Simulation summary

[r2SCAN+rVV10 with HSE06 band edges] KN3 (100) deposited on Ge (111): barrier height for holes going from KN3 to Ge = -3.67 eV, barrier height for electrons going from Ge to KN3 = 1.18 eV
[r2SCAN+rVV10 with HSE06 band edges] SiC (110) [F-43m] deposited on CaF2 (110): barrier height for holes going from SiC to CaF2 = 5.16 eV, barrier height for electrons going from CaF2 to SiC = -2.11 eV
[r2SCAN+rVV10 with HSE06 band edges] ZnV2O6 (10-1) deposited on TlInTe2 (100): barrier height for holes going from ZnV2O6 to TlInTe2 = -2.73 eV, barrier height for electrons going from TlInTe2 to ZnV2O6 = -0.06 eV
[r2SCAN+rVV10 with HSE06 band edges] Lu2Si2O7 (010) deposited on SrCuAs (0001): barrier height for holes going from Lu2Si2O7 to SrCuAs = -5.12 eV, barrier height for electrons going from SrCuAs to Lu2Si2O7 = 1.08 eV
[r2SCAN+rVV10 with HSE06 band edges] Cmcm BaZnOS(010) on Fd-3m Si(111), fit 2: barrier height for holes going from BaZnOS to Si = -2.18 eV, barrier height for electrons going from Si to BaZnOS = 0.0872 eV
[r2SCAN+rVV10 with HSE06 band edges] KMgF3 (100) deposited on SrS2 (001): barrier height for holes going from KMgF3 to SrS2 = -3.54 eV, barrier height for electrons going from SrS2 to KMgF3 = 3.88 eV
[r2SCAN+rVV10 with HSE06 band edges] F-43m BN(110) on Imma MgB7(011): barrier height for holes going from BN to MgB7 = -1.60 eV, barrier height for electrons going from MgB7 to BN = 2.04 eV
[r2SCAN+rVV10 with HSE06 band edges] GaSe (0001) [P6_3/mmc] deposited on AlPO4 (0001): barrier height for holes going from GaSe to AlPO4 = 3.02 eV, barrier height for electrons going from AlPO4 to GaSe = -3.02 eV
[r2SCAN+rVV10 with HSE06 band edges] CaSO4 (100) deposited on Pd3P2S8 (0001): barrier height for holes going from CaSO4 to Pd3P2S8 = -1.40 eV, barrier height for electrons going from Pd3P2S8 to CaSO4 = 4.30 eV
[r2SCAN+rVV10 with HSE06 band edges] ZnPdF6 (0001) deposited on YOF (0001): barrier height for holes going from ZnPdF6 to YOF = -2.60 eV, barrier height for electrons going from YOF to ZnPdF6 = -5.36 eV
[r2SCAN+rVV10 with HSE06 band edges] rhombohedral Ga2O3 (0001) deposited on LaAsTe (100): barrier height for holes going from Ga2O3 to LaAsTe = -4.33 eV, barrier height for electrons going from LaAsTe to Ga2O3 = -0.15 eV
[r2SCAN+rVV10 with HSE06 band edges] P42/mnm MgH2(100) on Pnma GdGaO3(100) (remark: 4f levels left out): barrier height for holes going from MgH2 to GdGaO3 = 0.71 eV, barrier height for electrons going from GdGaO3 to MgH2 = -0.23 eV
[r2SCAN+rVV10 with HSE06 band edges] PbS (100) deposited on AlGaAs2 (100) [zincblende (110)]: barrier height for holes going from PbS to AlGaAs2 = -0.35 eV
[r2SCAN+rVV10 with HSE06 band edges] hexagonal Si3N4 (11-20) deposited on tetragonal GeO2 (100): barrier height for holes going from Si3N4 to GeO2 = 0.17 eV, barrier height for electrons going from GeO2 to Si3N4 = 2.21 eV
[r2SCAN+rVV10 with HSE06 band edges] SrSnO3 (001) deposited on Bi2Al4O9 (100): barrier height for holes going from SrSnO3 to Bi2Al4O9 = -0.452 eV, barrier height for electrons going from Bi2Al4O9 to SrSnO3 = -0.738 eV
[r2SCAN+rVV10 with HSE06 band edges] P-3m1 ZrS2(0001) on Fm-3m Mg2Si(110): barrier height for holes going from ZrS2 to Mg2Si = -0.759 eV, barrier height for electrons going from Mg2Si to ZrS2 = 0.374 eV